Calculated properties

La4Zn3O9 (space group Cc)
functional: r2SCAN+U
unit cell volume (Z = 4): 889.0 Å³

Tl4SnSe3 (space group I4cm)
functional: r2SCAN+rVV10
unit cell volume (32 atoms): 919.7 Å³
volume per atom: 28.74 Å³

GdScS3 (space group Pnma)
functional: r²SCAN
unit cell volume (20 atoms): 431.4 Å³

TaAs (space group #109)
functional: PET-OMat-S (machine-learned potential)
unit cell volume (8 atoms): 141.1 Å³

La₂Sb (space group #139)
functional: PET-OMAD-S (machine-learned potential)
unit cell volume (12 atoms): 380.5 Å³
volume per atom: 31.71 Å³

MgBeSnPbP₄ (space group #82)
functional: GGA-PBEsol
unit cell volume (16 atoms): 361.6 Å³

CaCu₂Ga₅ (space group #71)
functional: r²SCAN
unit cell volume: 272.3 Å³
number of formula units Z: 2

CsInS₂ (space group #82)
functional: GGA-PBE
unit cell volume: 1318 Å³
number of atoms in the cell: 40

NaH2N (space group P21/m)
functional: PET-OMat-S (machine-learned potential)
unit cell volume (8 atoms): 79.75 Å³

BaMg(CO3)2 (space group R-3c)
functional: r²SCAN
unit cell volume (hexagonal axes): 732.0 Å³
number of formula units Z: 6

WMo₂S₅Se (space group #156)
functional: vdW-DF2
unit cell volume (9 atoms): 184.9 Å³

arsenopyrite-type RuSbTe (space group P21/c)
functional: r²SCAN
unit cell volume (Z = 4): 269.4 Å³

La₄Pb₃SiO₄ (space group #107)
functional: GGA-PBEsol
unit cell volume: 543.5 Å³
number of formula units Z: 2

NbW₃ (space group #225)
functional: r2SCAN+rVV10
unit cell volume: 259.0 Å³
number of atoms in the cell: 16

TlAg₂Se₂ (space group #139)
functional: r²SCAN
unit cell volume: 245.2 Å³
number of formula units Z: 2

tetragonal BaTiO₃ (space group #99)
functional: rigid-ion Morse (force field)
remark: doubtful
unit cell volume: 64.12 Å³
number of atoms in the cell: 5